DFT results

Zn2Si2P3Sb (C2), on the lattice of Zn2Si2P3As / M05 / calculated smallest direct gap: 2.284 eV
GeBiGaTe4, sheet / HSE06 / calculated smallest direct gap: 0.743 eV
rhombohedral In3GaTe2Se2 (R3m, no. 160), (0001) plane strained biaxially by -2.4% / rev-vdW-DF2 (remark: doubtful: the gap is so narrow that the bands may be crossed or inverted) / calculated smallest direct gap: 0.103 eV
FeB2 (Pnma), at 5 GPa / PBE0 / calculated smallest direct gap: 2.052 eV
trigonal lanthanum yttrium lutetium oxide (La3YLu2O9) (P3m1, no. 156), +1% [0001] uniaxial strain / r2SCAN / calculated smallest direct gap: 4.292 eV
trigonal SnSi5C6 (P3m1, no. 156) / r2SCAN / calculated smallest direct gap: 2.827 eV
C4H10N4O2 (P-1), at 1 GPa / SCAN+rVV10 (remark: doubtful: the cells may differ in a second way, such as a distortion that only some of them made, so their differences needn't come from the stated change) / calculated smallest direct gap: 5.435 eV
orthorhombic BeSiN2 / HSE06@PBE / calculated smallest direct gap: 6.728 eV
cubic K2NaBi intermetallic (F-43m, no. 216), same cell size and shape as K2NaSb / HSE06 / calculated smallest direct gap: 0.770 eV
trigonal magnesium cadmium zinc sulfide (MgCd2Zn5S8) (P3m1, no. 156), same cell size and shape as MgCd2Zn5Se8 / HSE06 / calculated smallest direct gap: 2.341 eV
cubic Ca4Te3S (Pm-3m, no. 221) / LDA / calculated smallest direct gap: 1.593 eV
rhombohedral calcium nickel bromide (CaNiBr6) (R-3, no. 148) / HSE12s / calculated smallest direct gap: 1.371 eV
Hg2SeTe (P-4m2), (100) surface, 15.7 Å film / HSE06 / calculated smallest direct gap: 0.624 eV
BSe (R-3m), at 3 GPa / HSE06+D3 / calculated smallest direct gap: 3.888 eV / hole mass (harmonic mean over directions): 0.452 m_e
Ag2GeSiTe4 (Fmm2) / HSE06 / calculated smallest direct gap: 0.656 eV
cubic cesium palladium hydride (Cs2PdH6) (Fm-3m, no. 225) / LDA / calculated smallest direct gap: 3.066 eV